First-principles data

We ran r²SCAN+rVV10 on SrGeSe$_2$ (space group P2$_1$/c, monoclinic) and found that its unit cell volume (Z = 4) is 449.0 Å³.

When Li$_2$MgZnAs$_2$ (space group P-4m2, tetragonal) is calculated with HSE12s, the unit cell volume is 111.1 Å³, the number of formula units Z is 1 and the volume per atom is 18.51 Å³.

We ran DFT-r2SCAN on KNa2BN2 (space group I4/mmm) and found that its unit-cell volume (12 atoms) is 181.7 Å³ and its volume per atom is 15.14 Å³.

We ran PBE+U on FeAl3O6 (space group Pc) and found that its cell volume is 183.6 Å³, its number of atoms in the cell is 20 and its volume per atom is 9.180 Å³.

When Hf$_5$ScRu$_4$Ga$_2$ (space group I4/mmm, tetragonal) is calculated with r²SCAN+D3(BJ), the volume of the conventional unit cell (24 atoms) is 407.9 Å³.

We ran DFT-HSE06 on Ni$_6$TiSi$_4$ (space group P-6m2, hexagonal) and found that its unit cell volume (Z = 1) is 128.1 Å³.

We ran MACE-MPA-0 (machine-learned potential) on Mg$_2$Zn$_5$CdO$_8$ (space group P1, triclinic) and found that its unit cell volume is 205.4 Å³, its number of formula units Z is 1 and its volume per atom is 12.84 Å³.

We ran DFT-r2SCAN on TiCu5 (space group F-43m) and found that its unit cell volume is 299.8 Å³ and its number of formula units Z is 4.

When Mg(SeCN)$_2$ (space group C2/m, monoclinic) is calculated with r²SCAN+rVV10, the unit cell volume is 269.4 Å³, the number of formula units Z is 2 and the volume per atom is 19.24 Å³.

We ran PET-MAD-S 1.6 (machine-learned potential) on LiSc$_2$Ga$_2$ (space group P4/mbm, tetragonal) and found that its volume of the conventional unit cell is 194.2 Å³, its number of formula units Z is 2 and its volume per atom is 19.42 Å³.

We ran DFT-PBE on Tm$_2$MnB$_4$ (space group Ibam, orthorhombic) and found that its unit-cell volume is 413.6 Å³ and its number of atoms in the cell is 28.

When GeTi$_3$O$_8$ (space group C222, orthorhombic) is calculated with MACE-MPA-0 (machine-learned potential), the unit cell volume is 277.6 Å³ and the number of atoms in the cell is 24.